| Formula | Space group | Method | Total spin mag. moment incl. SO coupling [μB per formula unit] |
|---|---|---|---|
| Ti5PtSb2 | I4/mcm | r²SCAN | 1.79 |
| Sr2Rh3Sb4 | Fmmm | r²SCAN | 0.74 |